Task: estimate the r²SCAN + spin-orbit coupling result for KLu(CO3)2 (space group C2/c).
Answer: spin-orbit-induced spin splitting in the valence band 0.00 meV, α (VB spin splitting) 0.00 eV Å, spin splitting of the conduction band 0.00 meV and linear spin-splitting coefficient of the conduction band 0.00 eV Å

Q: What does r²SCAN + spin-orbit coupling give for SbSiSe3 (space group R-3)?
A: The spin-orbit-induced spin splitting in the valence band is 0.00 meV, the α (VB spin splitting) is 0.00 eV Å, the spin splitting of the conduction band is 0.00 meV and the linear spin-splitting coefficient of the conduction band is 0.00 eV Å.